DFT results

We ran r2SCAN+U on Ni$_{34}$Mn$_{3}$O$_{40}$ [I4/mmm, #139] and found that its cell volume V (154 atoms) is 1454 Å³. We ran DFT (r2SCAN) on Ir3Zn [P63/mmc] and found that its unit cell volume is 112.7 Å³, its number of formula units Z is 2 and its volume per atom is 14.09 Å³. We ran MACE-MPA-0 (machine-learned potential) on MgZn$_{4}$STe$_{4}$ [I$\bar{4}$, #82] and found that its volume of the conventional unit cell is 570.3 Å³ and its number of formula units Z is 2. When MgCd2HgTe4 [P3m1] is calculated with HISS+SOC, the volume of the conventional unit cell is 274.9 Å³ and the number of formula units Z is 1. We ran DFT (r2SCAN) on RuAlC [P21/m] and found that its cell volume is 146.4 Å³, its number of atoms in the cell is 12 and its volume per atom is 12.20 Å³. When FeSc$_{2}$TaS$_{6}$ [F222, #22] is calculated with r2SCAN+rVV10, the cell volume V (80 atoms) is 1565 Å³. When Sc$_{2}$VAuN [P4/mmm, #123] is calculated with DFT (r2SCAN), the conventional cell volume is 77.65 Å³, the number of formula units Z is 1 and the volume per atom is 15.53 Å³. We ran DFT (r2SCAN) on PdSi$_{64}$ [P$\bar{4}$3m, #215] and found that its volume of the conventional unit cell is 1299 Å³ and its number of formula units Z is 1. We ran DFT (r2SCAN) on TiMo7 [P4/mmm] and found that its cell volume V is 124.8 Å³ and its number of formula units Z is 1. We ran HSE12 on Ba$_{2}$AuCu$_{2}$ [R$\bar{3}$m, #166] and found that its conventional cell volume (hexagonal axes) is 518.9 Å³, its number of formula units Z is 3 and its volume per atom is 34.60 Å³. When GaAl$_{2}$B$_{3}$N$_{6}$ [P3m1, #156] is calculated with r2SCAN+rVV10, the unit-cell volume (12 atoms) is 98.31 Å³. We ran Stillinger-Weber (force field) on Cd3Zn2SeTe4 [I-4m2] and found that its conventional cell volume is 607.9 Å³ and its number of atoms in the cell is 20. We ran PET-OMat-S (machine-learned potential) on Al$_{5}$Sb$_{3}$Bi$_{2}$ [R3m, #160] and found that its volume of the unit cell (hexagonal axes, Z = 3) is 945.0 Å³ and its volume per atom is 31.50 Å³. We ran rev-vdW-DF2 on AlB$_{3}$N$_{2}$As$_{2}$ [Pmm2, #25] and found that its conventional cell volume (8 atoms) is 109.1 Å³. We ran DFT (r2SCAN) on GaHf$_{4}$S$_{8}$ [F$\bar{4}$3m, #216] and found that its unit-cell volume is 1126 Å³ and its number of atoms in the cell is 52. When D03 Fe$_{3}$Ga [Fm$\bar{3}$m, #225] is calculated with MACE-MPA-0 (machine-learned potential), the unit cell volume is 196.9 Å³, the number of formula units Z is 4 and the volume per atom is 12.31 Å³. We ran DFT (PBE) on NaCl-type rubidium bromide and found that its volume of the conventional unit cell is 346.2 Å³, its number of atoms in the cell is 8 and its volume per atom is 43.27 Å³. We ran r2SCAN+rVV10 on FrRbVSe$_{3}$ [C2/m, #12] and found that its unit cell volume (24 atoms) is 850.3 Å³ and its volume per atom is 35.43 Å³. We ran DFT (PBE) on GaAl2Sb3 [P3m1] and found that its cell volume V is 181.0 Å³ and its number of formula units Z is 1. When CaFe$_{2}$Ni$_{3}$ [P6/mmm, #191] is calculated with SevenNet-0 (machine-learned potential), the unit-cell volume (Z = 1) is 86.42 Å³. We ran DFT (PBEsol) on L12 PtNi$_{3}$ [Pm$\bar{3}$m, #221] and found that its unit cell volume (4 atoms) is 46.68 Å³. When Mn$_{2}$Zn$_{3}$Sb$_{4}$ [Pm, #6] is calculated with r2SCAN+rVV10, the unit cell volume (72 atoms) is 1606 Å³ and the volume per atom is 22.31 Å³. When TaV$_{3}$Ga$_{4}$ [Cm, #8] is calculated with DFT (r2SCAN), the unit cell volume (Z = 2) is 232.1 Å³ and the volume per atom is 14.51 Å³. When ScInAl$_{2}$O$_{6}$ [R3, #146] is calculated with DFT (PBEsol), the unit cell volume (hexagonal axes) is 299.7 Å³, the number of formula units Z is 3 and the volume per atom is 9.990 Å³. When Mn$_{3}$Fe$_{4}$Co [P4/nmm, #129] is calculated with DFT (r2SCAN), the unit-cell volume is 200.8 Å³ and the number of formula units Z is 2. When rhodium [Fm$\bar{3}$m, #225] is calculated with DFT (PBE) (remark: doubtful), the unit cell volume is 56.20 Å³, the number of atoms in the cell is 4 and the volume per atom is 14.05 Å³. When Lu2UO6 [P42/mnm] is calculated with DFT (PBE), the cell volume is 260.6 Å³ and the number of atoms in the cell is 18. When LiAlW$_{2}$N$_{4}$ [P$\bar{3}$m1, #164] is calculated with DFT (r2SCAN), the cell volume V (8 atoms) is 74.16 Å³ and the volume per atom is 9.270 Å³. We ran DFT (r2SCAN) on Mn$_{2}$CuBe$_{7}$Al$_{2}$ [R$\bar{3}$m, #166] and found that its unit-cell volume (hexagonal axes) is 357.1 Å³ and its number of formula units Z is 3. We ran DFT (r2SCAN) on CsLuScF$_{7}$ [Amm2, #38] and found that its unit cell volume (20 atoms) is 317.4 Å³. We ran PET-MAD-S 1.6 (machine-learned potential) on sodium antimony disulfide [C2/c, #15] and found that its volume of the conventional unit cell is 387.7 Å³ and its number of atoms in the cell is 16. When Zr$_{2}$Ge [P6$_{2}$22, #180] is calculated with DFT (r2SCAN), the cell volume (18 atoms) is 362.2 Å³.